With r2SCAN+rVV10, we obtain for the (001) face of BiCs3Te3 (C2/c, no. 15) a surface ionization potential of 3.71 eV.
Calculations on MgIr2 on Si(110) with r2SCAN yield a specific interfacial energy of -0.77 J/m2.
With r2SCAN with HSE06 band edges, we obtain for V_Ti in As2IrRhTi2 (Pm, no. 6) (site at 0 0 0, multiplicity 1, Wyckoff letter a) a lattice relaxation energy for electron capture by the -3 charge state of 0.14 eV and an average phonon energy for electron capture in charge state -3 of 28 meV.
Calculations on CoU6 (I4/mcm, no. 140) with r2SCAN yield a theoretical band gap of 0.00 eV. Experimentally, CoU6 (I4/mcm) has a band gap of 0 eV (D2_c, a metal, no gap).
With r2SCAN, we obtain for the (Al_C + As_C) complex in diamond (carbon) an ε(2+/+) − Ev of 0.13 eV and an ε(+/0) − Ev of 0.76 eV.
With r2SCAN+rVV10, we obtain for CuGaSTe (Cc, no. 9) a magnetic moment per atom of 0.00 Bohr magnetons per atom.
Calculations on V_Hg in ordered Hg0.25Cd0.75Se (P-43m, no. 215) (in the growth limit that most favours this defect) with r2SCAN+rVV10 with HSE06 band edges yield a defect formation energy ΔHD,q (q = +4, EF = EV) of 2.12 eV, a defect formation energy ΔHD,q (q = +3, EF = EV) of 1.83 eV, a defect formation energy ΔHD,q (q = +2, EF = EV) of 1.63 eV, a defect formation energy ΔHD,q (q = 0, EF = EV) of 2.25 eV, a defect formation energy ΔHD,q (q = -1, EF = EV) of 2.38 eV and a defect formation energy ΔHD,q (q = -2, EF = EV) of 2.95 eV.
With r2SCAN+rVV10, we obtain for Br8Li3Pu (C2/m, no. 12) a theoretical SOC-corrected band gap of 0.00 eV.
With r2SCAN, we obtain for O11P2Te3 (P2_1/c, no. 14) an E above hull of 4 meV per atom, an atomization energy per atom of 4.43 eV per atom, a mass per unit volume of 4.56 g/cm³ and a formation energy per atom including spin-orbit coupling of -1.612 eV per atom. In the lab, it shows a formation enthalpy of -2594.4 kJ/mol, or -1.6806 eV/atom (298 K).
With PET-OMat-S (machine-learned potential), we obtain for InNb15 (Pm-3m, no. 221) (under +4.5% shear between [001] and [110]) a strain-induced change in total energy of 1.278 meV per atom and a shearing stress (τ) of 0.621 GPa.
With r2SCAN, we obtain for Sr2Pd3Au (R-3m) a mean atomic volume of 20.8 Å³ per atom.
Calculations on C40 niobium disilicide with r2SCAN yield a Re εr at 633 nm wavelength of 21 and an ε2 at 633 nm of 17.
Calculations on Ag2PaSe6Tl3 (C2/m, no. 12) with r2SCAN+rVV10 yield a plasma frequency ωp of 1.81 eV, an rms band velocity at the Fermi level of 2.67 ×10⁵ m/s, a ρ0λ product of 44.0 ×10⁻¹⁶ Ω m², an ωp,min of 0.49 eV, a largest principal plasma frequency of 2.33 eV and an electrical resistivity times electron mean free path (ρ·λ) for transport along the best axis of 27.2 ×10⁻¹⁶ Ω m².
With HSE06, we obtain for Nb_Hf in ordered Hf0.75Zr0.25O2 (P1, no. 1) (site at 0 0.5 0.44, multiplicity 1, Wyckoff letter a) an ε(+/0) − Ev of 3.60 eV, an Ec − ε(+/0) of 2.19 eV, an ε(0/−) − Ev of 4.21 eV and an Ec − ε(0/−) of 1.57 eV.
With r2SCAN+rVV10, we obtain for ILaTe (Pnma, no. 62) a ΔEf of -1.80 eV per atom.
Calculations on the (100) face of In5IrSr (P4/mmm, no. 123) (terminated by 3 In, with SrIrIn2 beneath) with r2SCAN yield an electron work function of 4.27 eV.
Calculations on AlTe2 (C2/m, no. 12) with HSE06 yield a theoretical minimum direct band gap of 1.00 eV, a theoretical SOC-corrected band gap of 0.88 eV and a theoretical smallest direct gap including spin–orbit coupling (SOC) of 0.98 eV.
Calculations on Ga3GeLa (Cmcm, no. 63) with r2SCAN yield a main component Vzz of the EFG tensor at La of 5.42 ×10²¹ V/m², an asymmetry parameter of the electric field gradient at La of 0.77, an absolute value of eQV_zz/h at the lanthanum nucleus of 27.0 MHz, a highest NQR transition frequency for La of 5.42 MHz, a main component Vzz of the EFG tensor at Ge of -8.16 ×10²¹ V/m² and an asymmetry parameter of the electric field gradient at Ge of 0.96.
With revPBE, we obtain for rutile SnO2 (P42/mnm) a P-wave velocity of 6.44 km/s, a transverse sound velocity of 3.55 km/s and a T_Debye of 491 K. When SnO2 (P42/mnm) is measured, the longitudinal speed of sound is 6.91 km/s (rutile, polycrystal), the transverse speed of sound is 3.75 km/s (rutile, polycrystal) and the Debye temperature is 570 K.
With r2SCAN, we obtain for LaNiSn (C2/m, no. 12) a ρλ product along the least favorable axis of 18.7 ×10⁻¹⁶ Ω m².
With r2SCAN+rVV10, we obtain for C25H35NO4 (P1, no. 1) an elastic stiffness C24 of 0.0 GPa, an elastic stiffness C25 of 1.5 GPa, an elastic stiffness C26 of 2.7 GPa, an elastic stiffness C34 of 0.0 GPa, an elastic stiffness C35 of -4.2 GPa and an elastic stiffness C36 of -2.7 GPa.
With r2SCAN+rVV10, we obtain for Cs2Na2NpS4 (C2/m, no. 12) an effective mass of electrons along the crystallographic b axis of 3.2 mₑ and an electron effective mass at 19° from the normal to the ab plane of 32 mₑ.
With PBEsol, we obtain for GeInMg2Sr (I4mm, no. 107) a theoretical band gap of 0.00 eV.
With r2SCAN, we obtain for BaCaMgGa (F-43m) an absorptive part of the interband relative permittivity at 3 eV of 5.1 and an absorptive part of the interband relative permittivity at 5 eV of 2.6.
Calculations on Fe2P-type GePt2 with PBEsol yield a D(E) averaged from about 0.2 eV below to about 0.2 eV above EF of 0.227 states/eV per atom, a Voigt–Reuss–Hill shear modulus of 39.82 GPa, a Hill-averaged Young's modulus of 112.2 GPa, a C11 of 248.2 GPa, a C12 of 193.8 GPa and a C13 of 189.5 GPa.
Calculations on NiGeWO6 (P321) with r2SCAN+U yield a mean atomic volume of 9.9 Å³ per atom.
With PBEsol, we obtain for RbMgCuTe2 (I-4m2) (+3% uniaxial strain along [110], other dimensions held) a strain-induced change in total energy of 3.086 meV per atom and a uniaxial stress (tension positive) of 1.150 GPa.
With r2SCAN, we obtain for BaCu2F7 (C2/c) (at 300 K) (remark: metallic, and in good metals electrons carry most of the heat; the lattice part leaves out scattering by electrons, so may be too high) a κL,a of 2.1 W m-1 K-1, a κL,b of 1.9 W m-1 K-1 and a κL along c of 1.8 W m-1 K-1.
With r2SCAN+rVV10, we obtain for BaCu (R-3m) a theoretical Eg (1L) of 0.00 eV.
Calculations on Cs2F10ORu2 (P2/c, no. 13) with r2SCAN yield an average atomic basin volume of cesium from Bader analysis of 35.4 Å3, an average atomic basin volume of ruthenium from Bader analysis of 9.4 Å3, an average atomic basin volume of oxygen from Bader analysis of 13.5 Å3 and an average atomic basin volume of fluorine from Bader analysis of 15.6 Å3.
Calculations on Ag2GaPt2 (Immm, no. 71) (constrained to the Mg2Pt2Ga lattice) with mBEEF yield a D(E) averaged from about 0.2 eV below to about 0.2 eV above EF of 0.240 states/eV per atom.
With HSE06, we obtain for BaCu2SnS4 (barium copper tin sulfide) (C2, no. 5) a theoretical minimum direct band gap of 2.15 eV, a theoretical SOC-corrected band gap of 2.12 eV and a theoretical smallest direct gap including spin–orbit coupling (SOC) of 2.14 eV. Experimentally, BaCu2SnS4 (P31) has a band gap of 1.9 eV. Experimentally, BaCu2SnS4 (trigonal, P31) has a band gap of 1.96 eV.